| Crystal | Space group | Functional | Result |
|---|---|---|---|
| Cu2GeSe3 | Cmc2_1, #36 | PBEsol | conventional cell volume (24 atoms) 510.7 Å³ |
| orthorhombic Ga2Se3 | Imm2 | LDA | conventional cell volume (10 atoms) 233.9 Å³; volume per atom 23.39 Å³ |
| WPt3 | P6_3/mmc, #194 | r2SCAN | conventional cell volume (8 atoms) 122.6 Å³ |
| YGa3 | Pm-3m, #221 | r2SCAN | conventional cell volume (4 atoms) 76.57 Å³ |
| Zn2SbI | P-6m2, #187 | PBEsol | conventional cell volume 97.64 Å³; number of formula units Z 1; volume per atom 24.41 Å³ |
| SnIn2S2Te2 | I-4m2 | PBE | conventional cell volume (14 atoms) 396.9 Å³ |
| Fe5Co3 | P4/mmm, #123 | r2SCAN | conventional cell volume (Z = 1) 91.36 Å³ |
| LiGaGe2Si5As2 | P1, #1 | r2SCAN+rVV10 | conventional cell volume (Z = 3) 697.9 Å³; volume per atom 21.15 Å³ |
| Hg2Zn3S2Se3 | Imm2, #44 | HSE06 | conventional cell volume 482.7 Å³; number of formula units Z 2; volume per atom 24.13 Å³ |
| beta-LaSc3(BO3)4 | - | r2SCAN | conventional cell volume (hexagonal axes, 60 atoms) 667.8 Å³ |
| V4O5F7 | P1 | r2SCAN+U | conventional cell volume (Z = 1) 199.2 Å³ |
| CdZnSe2 | I-42d, #122 | Stillinger-Weber (force field) | conventional cell volume 401.9 Å³; number of atoms in the cell 16; volume per atom 25.12 Å³ |